strontium lanthanum boride (Sr<sub>3</sub>LaB<sub>24</sub>) [Cmmm] by r2SCAN meta-GGA (remark: metallic, and in good metals electrons carry most of the heat) -> bulk/shear modulus ratio 1.29, speed of longitudinal sound waves 9.33 km/s, v<sub>t</sub> 5.77 km/s, mean acoustic wave velocity 6.36 km/s, Debye temperature 868 K, minimal lattice thermal conductivity (k<sub>min</sub>) 2.4 W/(m·K)
lanthanum nickel silicide (La<sub>3</sub>Ni<sub>2</sub>Si<sub>4</sub>) [C2/m] by r2SCAN meta-GGA (remark: metallic, and in good metals electrons carry most of the heat) -> bulk/shear modulus ratio 1.86, speed of longitudinal sound waves 5.32 km/s, v<sub>t</sub> 2.98 km/s, mean acoustic wave velocity 3.32 km/s, Debye temperature 358 K, minimal lattice thermal conductivity (k<sub>min</sub>) 0.82 W/(m·K)
intermetallic Mg<sub>3</sub>Rh<sub>3</sub>Bi [R-3m] by r2SCAN meta-GGA (remark: metallic, and in good metals electrons carry most of the heat) -> bulk/shear modulus ratio 2.28, speed of longitudinal sound waves 4.72 km/s, v<sub>t</sub> 2.49 km/s, mean acoustic wave velocity 2.78 km/s, Debye temperature 317 K, minimal lattice thermal conductivity (k<sub>min</sub>) 0.79 W/(m·K)
intermetallic Ti<sub>5</sub>Fe<sub>3</sub> [P4/mmm] by r2SCAN meta-GGA (remark: metallic, and in good metals electrons carry most of the heat) -> bulk/shear modulus ratio 1.93, speed of longitudinal sound waves 6.63 km/s, v<sub>t</sub> 3.67 km/s, mean acoustic wave velocity 4.09 km/s, Debye temperature 509 K, minimal lattice thermal conductivity (k<sub>min</sub>) 1.4 W/(m·K)
sodium rhenium oxide (Na<sub>3</sub>ReO<sub>5</sub>) [P3<sub>1</sub>21] by r2SCAN meta-GGA -> bulk/shear modulus ratio 2.13, speed of longitudinal sound waves 4.17 km/s, v<sub>t</sub> 2.24 km/s, mean acoustic wave velocity 2.50 km/s, Debye temperature 316 K, minimal lattice thermal conductivity (k<sub>min</sub>) 0.86 W/(m·K)
strontium gallium rhodium oxide (Sr<sub>2</sub>GaRhO<sub>5</sub>) [Cmc2<sub>1</sub>] by r2SCAN meta-GGA -> bulk/shear modulus ratio 1.86, speed of longitudinal sound waves 5.51 km/s, v<sub>t</sub> 3.08 km/s, mean acoustic wave velocity 3.43 km/s, Debye temperature 437 K, minimal lattice thermal conductivity (k<sub>min</sub>) 1.2 W/(m·K)
Li6FeCl8 [I4/mmm] by r²SCAN+U -> bulk/shear modulus ratio 2.72, speed of longitudinal sound waves 4.42 km/s, v<sub>t</sub> 2.20 km/s, mean acoustic wave velocity 2.46 km/s, Debye temperature 280 K, minimal lattice thermal conductivity (k<sub>min</sub>) 0.71 W/(m·K)
calcium manganese fluoride (CaMnF<sub>6</sub>) [R-3] by r²SCAN+U -> bulk/shear modulus ratio 0.88, speed of longitudinal sound waves 3.53 km/s, v<sub>t</sub> 2.38 km/s, mean acoustic wave velocity 2.59 km/s, Debye temperature 322 K, minimal lattice thermal conductivity (k<sub>min</sub>) 0.80 W/(m·K)